{"formula": "LaFeC₂", "sg": "Cc", "case": "in the CeFeC₂ lattice", "xc": "PBEsol+DMFT", "Sommerfeld parameter γ [mJ/(mol K²)]": 12.020}
{"formula": "CoAlSi", "sg": "P21/m", "xc": "PBEsol+DMFT", "Sommerfeld parameter γ [mJ/(mol K²)]": 4.197}
{"formula": "LiAgCu₄Ga₂S₈", "sg": "Amm2", "case": "under biaxial strain of -1% in the (010) plane", "xc": "PBEsol+DMFT", "Sommerfeld parameter γ [mJ/(mol K²)]": 26.29}
{"formula": "KRh2P2", "sg": "I4/mmm", "xc": "PBEsol+DMFT", "Sommerfeld parameter γ [mJ/(mol K²)]": 3.560}
{"formula": "CoPt₂Cu₂", "sg": "P3̄m1", "case": "under uniaxial strain of -1.2% in the [0001] direction", "xc": "PBEsol+DMFT", "Sommerfeld parameter γ [mJ/(mol K²)]": 71.75}
{"formula": "VSnS4", "sg": "C2/m", "case": "sheet, 2 layers", "xc": "PBEsol+DMFT", "Sommerfeld parameter γ [mJ/(mol K²)]": 18.612}
{"formula": "CaRhP", "sg": "P213", "xc": "PBEsol+DMFT", "Sommerfeld parameter γ [mJ/(mol K²)]": 1.587}
{"formula": "Ti₄GeN₂O", "sg": "Amm2", "xc": "PBEsol+DMFT", "Sommerfeld parameter γ [mJ/(mol K²)]": 12.248}
{"formula": "Ca₄Co₃Ir₃Pb₂", "sg": "R3̄m", "case": "under biaxial strain of +3% in the (0001) plane", "xc": "PBEsol+DMFT", "Sommerfeld parameter γ [mJ/(mol K²)]": 267.7}
{"formula": "MoVSe₂Te₂", "sg": "P3m1", "xc": "PBEsol+DMFT", "Sommerfeld parameter γ [mJ/(mol K²)]": 21.396}
{"formula": "MnFe₃PtNi", "sg": "Pmm2", "case": "at a pressure of 7.5 GPa", "xc": "PBEsol+DMFT", "Sommerfeld parameter γ [mJ/(mol K²)]": 82.68}
{"formula": "V2GaC", "sg": "P63/mmc", "case": "+2% biaxial strain in the (0001) plane, other dimensions held", "xc": "PBEsol+DMFT", "Sommerfeld parameter γ [mJ/(mol K²)]": 6.676}
{"formula": "Fe", "sg": "Fm3̄m", "xc": "PBEsol+DMFT", "Sommerfeld parameter γ [mJ/(mol K²)]": 7.308, "experiment": "Fe (bcc, Im-3m): Sommerfeld coefficient = 5 mJ/(mol K²)"}
{"formula": "Co₃Pt₅", "sg": "P4/mmm", "xc": "PBEsol+DMFT", "Sommerfeld parameter γ [mJ/(mol K²)]": 131.60}
{"formula": "PtPdNi₂Si₂", "sg": "P4mm", "xc": "PBEsol+DMFT", "Sommerfeld parameter γ [mJ/(mol K²)]": 2.082}
{"formula": "MnCrP₂", "sg": "P6₃/mmc", "xc": "PBEsol+DMFT", "Sommerfeld parameter γ [mJ/(mol K²)]": 13.688}
{"formula": "HfTiFe₄", "sg": "F4̄3m", "xc": "PBEsol+DMFT", "Sommerfeld parameter γ [mJ/(mol K²)]": 65.04}
{"formula": "CrIr", "sg": "Pmma", "xc": "PBEsol+DMFT", "Sommerfeld parameter γ [mJ/(mol K²)]": 5.014}
{"formula": "HfZrMoIr", "sg": "F4̄3m", "xc": "PBEsol+DMFT", "Sommerfeld parameter γ [mJ/(mol K²)]": 12.212}
{"formula": "HfTi₂B₆", "sg": "P6/mmm", "case": "in the HfZr₂B₆ lattice", "xc": "PBEsol+DMFT", "Sommerfeld parameter γ [mJ/(mol K²)]": 3.087}
{"formula": "La₂NiAl₄Ge₂", "sg": "I4/mmm", "case": "under biaxial strain of -1.2% in the (100) plane", "xc": "PBEsol+DMFT", "Sommerfeld parameter γ [mJ/(mol K²)]": 8.559}
{"formula": "TiVN2", "sg": "R-3m", "xc": "PBEsol+DMFT", "Sommerfeld parameter γ [mJ/(mol K²)]": 8.632}
{"formula": "MoSi", "sg": "P4/nmm", "case": "in the MoAl lattice", "xc": "PBEsol+DMFT", "Sommerfeld parameter γ [mJ/(mol K²)]": 1.500}
{"formula": "CuNiIn₃", "sg": "P3m1", "case": "in the PdNiIn₃ lattice", "xc": "PBEsol+DMFT", "Sommerfeld parameter γ [mJ/(mol K²)]": 3.615}